Computed values

Formula & Space group & Functional & Remark & Result \\
\hline
RbK₂DyV₂O₈ & P3̄m1, trigonal & r2SCAN & 4f levels left out & E_hull 0.0 meV per atom; calculated density 3.97 g cm⁻³ \\
Sr(H₂PO₂)₂ & C2/c, monoclinic & r2SCAN+rVV10 & - & E_hull 44 meV per atom; atomization energy per atom 4.36 eV per atom; calculated density 2.73 g cm⁻³ \\
rubidium cerium uranium telluride Rb₃CeU₂Te₆ & C2/m, monoclinic & r2SCAN+rVV10 & - & E_hull 0.0 meV per atom; atomization energy per atom 4.21 eV per atom; calculated density 5.76 g cm⁻³; ΔHf (incl. SOC) -1.360 eV per atom \\
RbAgGeF₆ & P312, trigonal & r2SCAN & - & E_hull 23 meV per atom; atomization energy per atom 3.92 eV per atom; calculated density 3.86 g cm⁻³ \\
C₁₁H₁₈Cl₂N₄OPdS & P1̄, triclinic & r2SCAN+rVV10 & - & E_hull 250 meV per atom; atomization energy per atom 4.36 eV per atom; calculated density 1.80 g cm⁻³ \\
C₈H₁₂Br₂O₄ & P2₁/c, monoclinic & r2SCAN+rVV10 & - & E_hull 206 meV per atom; atomization energy per atom 4.39 eV per atom; calculated density 2.04 g cm⁻³ \\
lithium manganese sulfide Li₁₄Mn₂S₉ & P3̄, trigonal & r2SCAN & - & E_hull 15 meV per atom; atomization energy per atom 3.64 eV per atom; calculated density 1.94 g cm⁻³ \\
sodium nickel rhodium sulfide Na₃NiRh₃S₈ & R3̄m, rhombohedral & r2SCAN & - & E_hull 22 meV per atom; atomization energy per atom 4.01 eV per atom; calculated density 4.15 g cm⁻³ \\
Li₁₀ZnP₄S₁₆ & P1, triclinic & r2SCAN & - & E_hull 11 meV per atom; atomization energy per atom 3.52 eV per atom; calculated density 2.07 g cm⁻³ \\
K4IrO4 & C2/m & r2SCAN & - & E_hull 0.0 meV per atom; atomization energy per atom 3.83 eV per atom; calculated density 4.02 g cm⁻³; ΔHf (incl. SOC) -1.399 eV per atom \\
Rb2GdInO4 & P-3m1 & r2SCAN & - & E_hull 17 meV per atom; atomization energy per atom 4.69 eV per atom; calculated density 6.34 g cm⁻³ \\
barium neodymium bismuth oxide Ba₂NdBiO₆ & C2/m, monoclinic & r2SCAN & 4f levels left out & E_hull 0.0 meV per atom; calculated density 7.19 g cm⁻³; ΔHf (incl. SOC) -2.546 eV per atom \\
LiSiB₆ & Cmce, orthorhombic & r2SCAN & - & E_hull 0.0 meV per atom; atomization energy per atom 5.65 eV per atom; calculated density 2.35 g cm⁻³ \\
SiC₂N₆H₁₂F₆ & C2/m, monoclinic & r2SCAN+rVV10 & - & E_hull 0.0 meV per atom; atomization energy per atom 4.25 eV per atom; calculated density 1.82 g cm⁻³ \\
CdCm₆Si₂S₁₄ & P3, trigonal & r2SCAN & - & E_hull 0.0 meV per atom; atomization energy per atom 5.01 eV per atom; calculated density 6.90 g cm⁻³; net magnetic moment 0.00 μB per formula unit; ΔHf (incl. SOC) -1.753 eV per atom \\
strontium calcium vanadium oxide Sr₃CaV₄O₁₂ & P2/m, monoclinic & r2SCAN+U & - & E_hull 32 meV per atom; calculated density 5.11 g cm⁻³ \\
Cm₂CF₂ & P3̄m1, trigonal & r2SCAN & - & E_hull 0.0 meV per atom; atomization energy per atom 5.80 eV per atom; calculated density 11.09 g cm⁻³; net magnetic moment 0.00 μB per formula unit; ΔHf (incl. SOC) -2.388 eV per atom \\
manganese indium gallium fluoride MnInGaF₆ & P312, trigonal & r2SCAN+U & - & E_hull 32 meV per atom; calculated density 3.94 g cm⁻³ \\
RaP3 & C2/m & r2SCAN+rVV10 & - & E_hull 0.0 meV per atom; atomization energy per atom 3.86 eV per atom; calculated density 5.08 g cm⁻³; ΔHf (incl. SOC) -0.785 eV per atom \\
manganese chromium tungsten oxide Mn₃Cr₃W₂O₁₆ & P1, triclinic & r2SCAN+U & - & E_hull 100 meV per atom; calculated density 5.83 g cm⁻³ \\
barium lutetium oxide Ba₃Lu₂O₆ & I4/mmm, tetragonal & r2SCAN & - & E_hull 16 meV per atom; atomization energy per atom 6.16 eV per atom; calculated density 7.20 g cm⁻³ \\
Li₃Cr₂(CO₃)₂(PO₄)₂ & P1, triclinic & r2SCAN+U & - & E_hull 60 meV per atom; calculated density 2.84 g cm⁻³ \\
CuBrCl & Cm & r2SCAN+rVV10 & - & E_hull 3 meV per atom; atomization energy per atom 2.92 eV per atom; calculated density 4.29 g cm⁻³ \\
Tl2AgPuCl6 & P21/c & r2SCAN+U & - & E_hull 30 meV per atom; calculated density 5.50 g cm⁻³ \\